First-principles data

Task: estimate the DFT (r2SCAN) result for tetragonal Sr2ScPt4Sn3 [No. 115].
Answer: formation energy -0.94 eV per atom

Task: estimate the r2SCAN+U result for trigonal SrMnSeO6 [No. 149].
Answer: n(Mn 3d) per atom summed over filled states 4.8, occupied Mn 3d band center relative to the valence band maximum -3.38 eV, n(Se 4p) per atom summed over filled states 1.4, occupied Se 4p band center relative to the valence band maximum -6.13 eV, n(O 2p) per atom summed over filled states 4.9 and occupied O 2p band center relative to the valence band maximum -2.41 eV

Task: estimate the DFT (r2SCAN) result for hexagonal InGaScP3 [No. 186] (on the lattice of InGaAlP3).
Answer: one-third of the trace of the high-frequency dielectric tensor 9.005 and directionally averaged long-wavelength refractive index 3.001

Task: estimate the DFT (r2SCAN) result for ferroelectric monobasic potassium phosphate.
Answer: frequency of the most intense Raman mode 2460 1/cm, percent of the area under the Raman spectrum due to the strongest band 25, scattering efficiency of the strongest Raman line 46 ×10⁻⁹ per cm per sr, differential Raman cross section per unit volume summed over all lines 180 ×10⁻⁹ per cm per sr and mean ε∞ 2.24
Experimentally, KH2PO4 (I-42d) has an electronic permittivity of 2.28 (single crystal, at 500 nm, in the basal plane, square of index near 500 nm, not long-wavelength limit).

Q: What does r2SCAN+rVV10 give for monoclinic GeTaTe6 [No. 12]?
A: The EFG tensor eigenvalue Vzz for Ge is -11.6 ×10²¹ V/m², the Ge quadrupolar asymmetry parameter ηQ is 0.14, the Ge NQCC (absolute value) is 55.0 MHz, the maximum germanium nuclear quadrupole resonance (NQR) frequency is 9.16 MHz, the EFG tensor eigenvalue Vzz for Ta is -14.8 ×10²¹ V/m² and the Ta quadrupolar asymmetry parameter ηQ is 0.47.

Q: What does DFT (r2SCAN) give for NbAu [Pmma] (remark: doubtful)?
A: The mean Fermi velocity ⟨vF⟩ is 4.436 10⁵ m/s.

Task: estimate the PET-OMat-S (machine-learned potential) result for Ga_Al in fluorite-type gold dialuminide (1 in 16).
Answer: substitution energy E_sub 0.33 eV

Q: What does DFT (r2SCAN) give for the tetragonal MgPt5P(112) surface [No. 123]?
A: The E_vac − EF is 5.13 eV.

Task: estimate the r2SCAN+rVV10 result for tetragonal MnInAlTe4 [No. 82] (at 600 K).
Answer: wavenumber below which vibrational modes carry 50% of the heat current 27 1/cm and wavenumber below which vibrational modes carry 90% of the heat current 54 1/cm

Q: What does DFT (r2SCAN) give for cubic FeAl2 [No. 227]?
A: The plasma energy is 1.16 eV, the √⟨v_F²⟩ is 1.03 ×10⁵ m/s and the resistivity–mean free path product (ρλ) is 41.2 ×10⁻¹⁶ Ω m².

Q: What does HSE06 with spin–orbit coupling give for InP/In0.9375Al0.0625As0.25P0.75 on InP(001)?
A: The conduction-band offset (In0.9375Al0.0625As0.25P0.75 minus InP) is -0.031 eV, the valence-band offset (InP minus In0.9375Al0.0625As0.25P0.75) is -0.128 eV, the calculated band gap Eg of InP is 1.384 eV and the calculated band gap Eg of In0.9375Al0.0625As0.25P0.75 is 1.225 eV.

Task: estimate the DFT (r2SCAN) result for Ti8O2N3 [C2/m].
Answer: formation energy -1.80 eV per atom

Task: estimate the DFT (r2SCAN) result for Ta2Nb3In [P4/mmm].
Answer: mean Bader basin volume V_Bader of Ta 18.9 Å^3, mean Bader basin volume V_Bader of Nb 17.5 Å^3 and mean Bader basin volume V_Bader of In 21.0 Å^3

Task: estimate the DFT (r2SCAN) result for cubic PdSnSb [No. 216] (remark: elastically unstable).
Answer: C11 124 GPa, C12 74.6 GPa and C44 -6.2 GPa

Task: estimate the DFT (r2SCAN) result for 6H-ZnSe [P63mc].
Answer: F_vib(50 K) 28 meV/atom, F_vib(100 K) 23 meV/atom, F_vib(200 K) 2 meV/atom, F_vib(298 K) -30 meV/atom, F_vib(600 K) -172 meV/atom and F_vib(1000 K) -420 meV/atom

Q: What does DFT (r2SCAN) give for a neutral Sr-on-Cs antisite in Cs2SrMgBi2 [P-4m2] (24-atom cell, from the pure elements)?
A: The defect formation energy is 0.62 eV.